{"formula": "Sr2Au3Ga2", "sg": "Cmcm", "xc": "DFT (r2SCAN)", "unit-cell volume (28 atoms) [Å³]": 651.6}
{"formula": "cubic Na3SbSe4", "sg": "I-43m", "xc": "DFT (PBEsol)", "unit-cell volume [Å³]": 404.9, "number of atoms in the cell": 16, "volume per atom [Å³]": 25.31}
{"formula": "Al₃Zn₂Sn", "sg": "No. 123", "xc": "r2SCAN+SOC", "unit-cell volume [Å³]": 104.9, "number of formula units Z": 1, "volume per atom [Å³]": 17.48}
{"formula": "Ba3SrPo4", "sg": "Pm-3m", "xc": "DFT (PBEsol)", "unit-cell volume [Å³]": 344.0, "number of formula units Z": 1}
{"formula": "BiHfTaO₆", "sg": "No. 33", "xc": "DFT (r2SCAN)", "unit-cell volume (36 atoms) [Å³]": 475.2}
{"formula": "RbLiTe₂", "sg": "No. 194", "xc": "DFT (PBE)", "unit-cell volume [Å³]": 309.9, "number of formula units Z": 2, "volume per atom [Å³]": 38.74}
{"formula": "CuNiS2", "sg": "Cmc21", "xc": "DFT (r2SCAN)", "unit-cell volume [Å³]": 261.4, "number of formula units Z": 4}
{"formula": "Zr₃HfTi₂Ge₂P", "sg": "No. 38", "xc": "DFT (r2SCAN)", "unit-cell volume (Z = 2) [Å³]": 325.4, "volume per atom [Å³]": 18.08}
{"formula": "BaPbTi₂O₆", "sg": "No. 107", "xc": "DFT (PBE)", "unit-cell volume [Å³]": 283.8, "number of atoms in the cell": 20}
{"formula": "Hg₃Zn₂Te₅", "sg": "No. 44", "xc": "DFT (r2SCAN)", "unit-cell volume [Å³]": 651.1, "number of formula units Z": 2}
{"formula": "HfNbSnC", "sg": "No. 164", "xc": "SevenNet-l3i5 (machine-learned potential)", "unit-cell volume [Å³]": 135.0, "number of atoms in the cell": 8, "volume per atom [Å³]": 16.88}
{"formula": "GaAlO3", "sg": "R-3", "xc": "SevenNet-0 (machine-learned potential)", "unit-cell volume (hexagonal axes, 30 atoms) [Å³]": 282.6}
{"formula": "Y₅GaS₄", "sg": "No. 87", "xc": "DFT (r2SCAN)", "unit-cell volume (Z = 2) [Å³]": 443.0}
{"formula": "SrPd₂As₂", "sg": "No. 139", "xc": "DFT (PBEsol)", "unit-cell volume [Å³]": 194.4, "number of formula units Z": 2}
{"formula": "ErPS₄", "sg": "No. 141", "xc": "DFT (r2SCAN)", "unit-cell volume (24 atoms) [Å³]": 558.6}
{"formula": "Ta₂O₃(SeO₄)₂", "sg": "No. 166", "xc": "r2SCAN+rVV10", "unit-cell volume (hexagonal axes) [Å³]": 637.6, "number of atoms in the cell": 45}
{"formula": "Na2Pd3Se4", "sg": "Fddd", "xc": "PET-OMAD-S (machine-learned potential)", "unit-cell volume [Å³]": 1589, "number of atoms in the cell": 72}
{"formula": "Ca₂HfBiO₆", "sg": "No. 146", "xc": "rMS-RPBEl", "unit-cell volume (hexagonal axes) [Å³]": 433.9, "number of atoms in the cell": 30}
{"formula": "HfCoPd₂", "sg": "No. 123", "xc": "DFT (PBEsol)", "unit-cell volume (Z = 1) [Å³]": 57.96}
{"formula": "CuFeO₂", "sg": "No. 33", "xc": "r2SCAN+U", "unit-cell volume [Å³]": 190.7, "number of formula units Z": 4}
{"formula": "In₂TeS₄", "sg": "No. 87", "xc": "r2SCAN+rVV10", "unit-cell volume (14 atoms) [Å³]": 357.8}
{"formula": "LaNiGe", "sg": "No. 109", "xc": "DFT (PBEsol)", "unit-cell volume (12 atoms) [Å³]": 245.1}
{"formula": "Tl2LiAgI2Cl2", "sg": "Pmm2", "xc": "BEEF-vdW", "unit-cell volume [Å³]": 276.7, "number of atoms in the cell": 8}
{"formula": "CsCe(BO₃)(CO₃)", "sg": "No. 9", "xc": "r2SCAN+rVV10", "unit-cell volume [Å³]": 575.2, "number of formula units Z": 4}
{"formula": "Cu₂CdSnS₄", "sg": "No. 5", "xc": "DFT (PBEsol)", "unit-cell volume [Å³]": 332.0, "number of atoms in the cell": 16, "volume per atom [Å³]": 20.75}
{"formula": "Zn₃In₂O₄", "sg": "No. 164", "xc": "DFT (r2SCAN)", "unit-cell volume (Z = 8) [Å³]": 1030}
{"formula": "MgAu3", "sg": "I4/mmm", "xc": "HISS", "unit-cell volume [Å³]": 138.9, "number of atoms in the cell": 8, "volume per atom [Å³]": 17.36}
{"formula": "AlGa₃P₃N", "sg": "No. 160", "xc": "PET-OMAD-S (machine-learned potential)", "unit-cell volume (hexagonal axes) [Å³]": 421.2, "number of atoms in the cell": 24}
{"formula": "InAlP₂", "sg": "No. 46", "xc": "PET-OMat-S (machine-learned potential)", "unit-cell volume [Å³]": 750.9, "number of formula units Z": 8}
{"formula": "Mg7Se2Te5", "sg": "R3m", "xc": "PET-OMAD-S (machine-learned potential)", "unit-cell volume (hexagonal axes) [Å³]": 1309, "number of formula units Z": 3, "volume per atom [Å³]": 31.16}
{"formula": "RbI", "sg": "No. 194", "xc": "hybrid DFT (HSE06)", "unit-cell volume [Å³]": 206.7, "number of atoms in the cell": 4}
{"formula": "La₂CoSi", "sg": "No. 194", "xc": "DFT (r2SCAN)", "unit-cell volume (Z = 2) [Å³]": 223.5}